Simulation summary

Formula & Space group & Method & Result \\
\hline
monoclinic Hg3TeS2 & Cc & r2SCAN+rVV10 & elongation of the Wulff shape 1.08; equilibrium morphology flatness 1.07; area fraction of the dominant facet family in the Wulff shape 30 %; average surface energy γ_avg of the Wulff particle 0.308 J/m2; energy of formation for a particle 5 nanometres in size -0.100 eV/atom; Wulff crystal sphericity 0.91 \\
cubic SnSc3B & Pm-3m & r2SCAN+rVV10 & elongation of the Wulff shape 1; equilibrium morphology flatness 1; area fraction of the dominant facet family in the Wulff shape 50 %; average surface energy γ_avg of the Wulff particle 1.71 J/m2; energy of formation for a particle 5 nanometres in size -0.429 eV/atom; Wulff crystal sphericity 0.93 \\
tetragonal Bi2La4Te & I-42d & r2SCAN+rVV10 & elongation of the Wulff shape 1; equilibrium morphology flatness 1.03; area fraction of the dominant facet family in the Wulff shape 16 %; average surface energy γ_avg of the Wulff particle 0.95 J/m2; energy of formation for a particle 5 nanometres in size -1.026 eV/atom; Wulff crystal sphericity 0.98 \\
monoclinic Rh7Cr3 & C2/m & r²SCAN & elongation of the Wulff shape 1.01; equilibrium morphology flatness 1.013; average surface energy γ_avg of the Wulff particle 2.30 J/m2; energy of formation for a particle 5 nanometres in size 0.108 eV/atom; Wulff crystal sphericity 0.93 \\
La2Rh2In & P4/mbm & r2SCAN+rVV10 & elongation of the Wulff shape 1; equilibrium morphology flatness 1.12; area fraction of the dominant facet family in the Wulff shape 33 %; average surface energy γ_avg of the Wulff particle 1.138 J/m2; energy of formation for a particle 5 nanometres in size -0.565 eV/atom; Wulff crystal sphericity 0.96 \\
triclinic VS4I & P-1 & r²SCAN & elongation of the Wulff shape 4.47; area fraction of the dominant facet family in the Wulff shape 54 % \\
monoclinic Ag3F8 & P2_1/c & r²SCAN & elongation of the Wulff shape 1.044; equilibrium morphology flatness 1.96; area fraction of the dominant facet family in the Wulff shape 46 %; average surface energy γ_avg of the Wulff particle 0.29 J/m2; energy of formation for a particle 5 nanometres in size -1.189 eV/atom \\